Simulation summary

We ran r2SCAN on ruthenium-99 Mössbauer spectra of LaRuH5 [#11] and found that its δ_IS (Ru, rel. to Ru metal) is -0.34 mm/s, its Ru Mössbauer quadrupole coupling constant e²qQ is -0.69 mm/s, its electric field gradient (EFG) V_zz at ruthenium nuclei is -8.86 ×10²¹ V/m² and its EFG asymmetry (Ru) is 0.37. We ran r2SCAN on ruthenium-99 Mössbauer spectra of La3Ru2Sn7 [#65] and found that its δ_IS (Ru, rel. to Ru metal) is -0.50 mm/s, its Ru Mössbauer quadrupole coupling constant e²qQ is -0.18 mm/s, its electric field gradient (EFG) V_zz at ruthenium nuclei is -2.29 ×10²¹ V/m² and its EFG asymmetry (Ru) is 0.17. When ruthenium-99 Mössbauer spectra of C6H18O6P3RuS6 [#15] is calculated with r2SCAN+rVV10, the δ_IS (Ru, rel. to Ru metal) is -0.59 mm/s, the Ru Mössbauer quadrupole coupling constant e²qQ is -1.31 mm/s, the electric field gradient (EFG) V_zz at ruthenium nuclei is -16.9 ×10²¹ V/m² and the EFG asymmetry (Ru) is 0.03. When the 99Ru Mössbauer spectrum of Sc2TiRu2 [Cmmm] is calculated with r2SCAN, the δ_IS (Ru, rel. to Ru metal) is 0.06 mm/s, the Ru Mössbauer quadrupole coupling constant e²qQ is 0.29 mm/s, the electric field gradient (EFG) V_zz at ruthenium nuclei is 3.76 ×10²¹ V/m² and the EFG asymmetry (Ru) is 0.35. We ran r2SCAN on the 99Ru Mössbauer spectrum of MoCoRu2 [P4/mmm] and found that its δ_IS (Ru, rel. to Ru metal) is 0.07 mm/s. We ran r2SCAN on the 99Ru Mössbauer spectrum of YCoRuGa2 [I-4m2] and found that its δ_IS (Ru, rel. to Ru metal) is -0.31 mm/s, its Ru Mössbauer quadrupole coupling constant e²qQ is 0.53 mm/s, its electric field gradient (EFG) V_zz at ruthenium nuclei is 6.84 ×10²¹ V/m² and its EFG asymmetry (Ru) is 0.00. We ran r2SCAN on ruthenium-99 Mössbauer spectra of MgRuSi [#62] and found that its δ_IS (Ru, rel. to Ru metal) is -0.22 mm/s, its Ru Mössbauer quadrupole coupling constant e²qQ is -0.59 mm/s, its electric field gradient (EFG) V_zz at ruthenium nuclei is -7.61 ×10²¹ V/m² and its EFG asymmetry (Ru) is 0.08. When ruthenium-99 Mössbauer spectra of Sr3Fe2RuO9 [#164] is calculated with r2SCAN, the δ_IS (Ru, rel. to Ru metal) is 0.08 mm/s and the Ru Mössbauer quadrupole coupling constant e²qQ is 0.00 mm/s. When ruthenium-99 Mössbauer spectra of RuCu2Al3 [#123] is calculated with r2SCAN, the δ_IS (Ru, rel. to Ru metal) is -0.41 mm/s, the Ru Mössbauer quadrupole coupling constant e²qQ is 0.36 mm/s, the electric field gradient (EFG) V_zz at ruthenium nuclei is 4.62 ×10²¹ V/m² and the EFG asymmetry (Ru) is 0.00. We ran r2SCAN on the 99Ru Mössbauer spectrum of HoRuGe [Pnma] and found that its δ_IS (Ru, rel. to Ru metal) is -0.36 mm/s, its Ru Mössbauer quadrupole coupling constant e²qQ is 0.48 mm/s, its electric field gradient (EFG) V_zz at ruthenium nuclei is 6.25 ×10²¹ V/m² and its EFG asymmetry (Ru) is 0.20. When ruthenium-99 Mössbauer spectra of Y3Ru3InGa8 [#221] is calculated with r2SCAN, the δ_IS (Ru, rel. to Ru metal) is -0.44 mm/s, the Ru Mössbauer quadrupole coupling constant e²qQ is 0.23 mm/s, the electric field gradient (EFG) V_zz at ruthenium nuclei is 3.01 ×10²¹ V/m² and the EFG asymmetry (Ru) is 0.00. We ran r2SCAN+rVV10 on ruthenium-99 Mössbauer spectra of La7RuCl12 [#148] and found that its δ_IS (Ru, rel. to Ru metal) is 0.64 mm/s, its Ru Mössbauer quadrupole coupling constant e²qQ is -0.25 mm/s, its electric field gradient (EFG) V_zz at ruthenium nuclei is -3.18 ×10²¹ V/m² and its EFG asymmetry (Ru) is 0.00. When ruthenium-99 Mössbauer spectra of Y3RuGe3 [#12] is calculated with r2SCAN, the δ_IS (Ru, rel. to Ru metal) is -0.42 mm/s, the Ru Mössbauer quadrupole coupling constant e²qQ is -0.32 mm/s, the electric field gradient (EFG) V_zz at ruthenium nuclei is -4.20 ×10²¹ V/m² and the EFG asymmetry (Ru) is 0.70. When ruthenium-99 Mössbauer spectra of Sc4RuCu2In [#166] is calculated with r2SCAN, the δ_IS (Ru, rel. to Ru metal) is 0.20 mm/s, the Ru Mössbauer quadrupole coupling constant e²qQ is 0.35 mm/s, the electric field gradient (EFG) V_zz at ruthenium nuclei is 4.48 ×10²¹ V/m² and the EFG asymmetry (Ru) is 0.00. We ran r2SCAN on the 99Ru Mössbauer spectrum of RhGeRuO6 [P42nm] and found that its δ_IS (Ru, rel. to Ru metal) is -0.13 mm/s, its Ru Mössbauer quadrupole coupling constant e²qQ is 1.42 mm/s, its electric field gradient (EFG) V_zz at ruthenium nuclei is 18.3 ×10²¹ V/m² and its EFG asymmetry (Ru) is 0.22. When ruthenium-99 Mössbauer spectra of RuTa2(P2O7)3 [#14] is calculated with r2SCAN, the δ_IS (Ru, rel. to Ru metal) is -1.04 mm/s, the Ru Mössbauer quadrupole coupling constant e²qQ is 0.27 mm/s, the electric field gradient (EFG) V_zz at ruthenium nuclei is 3.50 ×10²¹ V/m² and the EFG asymmetry (Ru) is 0.49.